DFT results

Na2O (Pn-3m) by PET-OMat-S (machine-learned potential) -> unit cell volume 129.2 Å³, number of atoms in the cell 6
Ga6Sb5N (P31m, No. 157) by PET-OMAD-S (machine-learned potential) -> unit cell volume (Z = 1) 294.7 Å³, volume per atom 24.56 Å³
Cs2Au2TiTe4 (P42/mcm, No. 132) by r2SCAN+rVV10 -> unit cell volume 612.4 Å³, number of atoms in the cell 18, volume per atom 34.02 Å³
Ag3Cl2Br (P-6m2) by MACE-MPA-0 (machine-learned potential) -> cell volume (6 atoms) 140.0 Å³
SrAu2P (I-4m2) by r²SCAN -> cell volume 184.3 Å³, number of atoms in the cell 8, volume per atom 23.04 Å³
Ag2CuAl2 (R3m, No. 160) by EAM (force field) -> unit-cell volume (hexagonal axes, 15 atoms) 239.5 Å³, volume per atom 15.96 Å³
Mg3SbI3 (Pm-3m) by r2SCAN+rVV10 -> volume of the conventional unit cell (7 atoms) 209.6 Å³
hexagonal diamond Si by r²SCAN -> unit-cell volume 80.66 Å³, number of atoms in the cell 4
La2AlO3N (I4mm, No. 107) by r²SCAN -> unit cell volume (14 atoms) 181.6 Å³, volume per atom 12.97 Å³
Ba4SSe3 (R-3m, No. 166) by SevenNet-l3i5 (machine-learned potential) -> volume of the conventional unit cell (hexagonal axes, 24 atoms) 874.9 Å³, volume per atom 36.45 Å³
Mo2Te3S (Cm, No. 8) by rVV10 -> cell volume V 593.7 Å³, number of atoms in the cell 24
RbKH (R-3m) by r2SCAN+rVV10 -> unit cell volume (hexagonal axes, Z = 6) 723.8 Å³
Tb2SeS3 (Cc) by r²SCAN -> unit cell volume (24 atoms) 508.6 Å³, volume per atom 21.19 Å³
MgTl2Se4 (R-3m, No. 166) by r2SCAN+D3(BJ) -> volume of the conventional unit cell (hexagonal axes) 590.6 Å³, number of atoms in the cell 21
CdZnTe2 (P3m1, No. 156) by SCAN -> volume of the conventional unit cell 125.7 Å³, number of atoms in the cell 4
Sr4Te2BrCl3 (Cm, No. 8) by rVV10 -> unit-cell volume 660.1 Å³, number of atoms in the cell 20
BaHfN2 (R3m) by GGA-PBEsol -> volume of the unit cell (hexagonal axes, Z = 3) 232.4 Å³
Cs2Zn3N2Se (P6/mmm) by GGA-PBE -> unit cell volume 251.9 Å³, number of atoms in the cell 8, volume per atom 31.49 Å³
LiCuHgI4 (P222, No. 16) by PBE+D3(BJ) -> unit cell volume (7 atoms) 236.9 Å³
Cu2ScGaO4 (P-3m1, No. 164) by DFT-LDA -> volume of the unit cell (Z = 1) 91.90 Å³, volume per atom 11.49 Å³
B2Se3Cl3 (P6/m, No. 175) by r2SCAN+rVV10 -> unit cell volume (Z = 2) 462.2 Å³
Ba3GeO (Imma, No. 74) by r2SCAN+rVV10 -> unit cell volume (Z = 4) 609.0 Å³
TiRuSi (Pnma, No. 62) by r2SCAN+rVV10 -> cell volume V 171.8 Å³, number of atoms in the cell 12
V6C5 (P3112, No. 151) by r²SCAN -> cell volume V 320.1 Å³, number of formula units Z 3